{"compound": "ordered Hg0.75Zn0.25S", "space_group": "P-43m", "system": "sulfur-on-zinc antisite", "method": "DD-RSH-CAM", "(2+/4+) level relative to the valence band maximum [eV]": 0.26, "(2+/4+) level's depth below the conduction band minimum [eV]": 1.02, "(+/2+) level relative to the valence band maximum [eV]": 0.45, "(+/2+) level's depth below the conduction band minimum [eV]": 0.83, "(0/+) level relative to the valence band maximum [eV]": 0.81, "(0/+) level's depth below the conduction band minimum [eV]": 0.47}
{"compound": "CaPdTeO6", "space_group": "P-31c", "system": "at T = 600 K", "method": "DFT-r2SCAN", "cutoff frequency for 50% of the phonon heat transport [cm-1]": 93, "cutoff frequency for 90% of the phonon heat transport [cm-1]": 185}
{"compound": "MgIn4Bi", "space_group": "Cmcm", "method": "DFT-r2SCAN", "interband part of Im ε(ω) at a photon energy of 0.5 eV": 220, "interband part of Im ε(ω) at a photon energy of 0.75 eV": 130, "interband part of Im ε(ω) at a photon energy of 1 eV": 77, "interband part of Im ε(ω) at a photon energy of 1.25 eV": 51, "interband part of Im ε(ω) at a photon energy of 1.5 eV": 36, "interband part of Im ε(ω) at a photon energy of 2 eV": 22}
{"compound": "ZrS2", "space_group": "P63mc", "system": "(0001) biaxial strain, ε = -1.5%", "method": "r2SCAN+D3(BJ)", "energy difference ΔE with respect to the unstrained lattice [meV atom⁻¹]": 5.678, "⟨σ∥⟩ (tension positive) [GPa]": -2.627}
{"compound": "Mn2O3F", "space_group": "Amm2", "method": "r2SCAN+U", "mean on-site force constant Φii of Mn [N/m]": 385, "mean on-site force constant Φii of O [N/m]": 234, "mean on-site force constant Φii of F [N/m]": 124}
{"compound": "Ag2PbMgCl6", "space_group": "R3", "method": "r2SCAN+rVV10", "VBM-referenced center of mass of the occupied Cl 3p partial DOS [eV]": -2.83}
{"compound": "CdSiP2 chalcopyrite", "system": "at the r²SCAN equilibrium geometry", "method": "r2SCAN with spin-orbit coupling", "calculated direct band gap [eV]": 1.60, "experiment": "smallest direct gap 2.71 eV (chalcopyrite, 90 K, thermoreflectance)"}
{"compound": "AgGaO2", "space_group": "Pna21", "system": "aluminum replacing gallium, 1 out of 8", "method": "DFT-r2SCAN", "remark": "doubtful", "energy of substitution [eV]": -3.0}
{"compound": "CsMo3Se3", "space_group": "P63/m", "system": "n-type conduction", "method": "r2SCAN + SOC", "remark": "The undoped crystal's own electrons and holes change the coefficient by 10 μV/K or more up to 10²⁰ per cm³ at 300 K, up to 10²⁰ at 600 K and up to 10²¹ at 900 K, and the second set's often at heavier doping and lower temperature too. Those values hang on the gap, and on giving electrons and holes the same relaxation time. r2SCAN usually makes a gap too narrow. HSE06 gives these bands a gap of 0.02 eV", "thermopower at 600 K for a doping level of 1e+18 cm⁻³ [uV/K]": -3, "thermopower at 600 K for a doping level of 1e+19 cm⁻³ [uV/K]": -3, "thermopower at 600 K for a doping level of 1e+20 cm⁻³ [uV/K]": -7, "thermopower at 600 K for a doping level of 1e+21 cm⁻³ [uV/K]": -13}
{"compound": "La2Rh5Cu5", "space_group": "Pmmm", "method": "DFT-r2SCAN", "V/N [Å^3/atom]": 16}
{"compound": "BeZnGe2As4", "space_group": "I-42m", "method": "HSE06 + SOC", "Seebeck coefficient at zero doping and T = 300 K [uV/K]": -277, "Seebeck coefficient at zero doping and T = 600 K [uV/K]": -186, "Seebeck coefficient at zero doping and T = 900 K [uV/K]": -133}
{"compound": "Cd2B2O5", "space_group": "P-1", "system": "at T = 300 K", "method": "DFT-r2SCAN", "phonon thermal conductivity (κph) [W/m·K]": 2.4, "lattice thermal conductivity without isotope scattering [W/m·K]": 2.5, "lattice contribution to the thermal conductivity with 100 nm grains [W/m·K]": 1.9, "lattice contribution to the thermal diffusivity [mm²/s]": 1.0, "constant-volume heat capacity [MJ/(m³ K)]": 2.33, "anharmonic phonon linewidth as a percentage of phonon frequency (weighted by heat capacity)": 4.2}
{"compound": "VSi2", "space_group": "I4/mmm", "system": "tin replacing silicon, 1 out of 18", "method": "DFT-r2SCAN", "N(E) within ~0.4 eV of EF [states/eV per atom]": 0.412}
{"compound": "Mn4OF6", "space_group": "P63mc", "method": "r2SCAN+U", "E_hull [meV atom⁻¹]": 53, "volumetric mass density [g cm⁻³]": 4.53}
{"compound": "RbTlGa2Br8", "space_group": "R-3", "method": "DFT-HSE06", "calculated E_gap [eV]": 4.4}
{"compound": "CsNiIrBr6", "space_group": "P312", "method": "r2SCAN+U+rVV10", "formation energy per atom [eV/atom]": -0.8}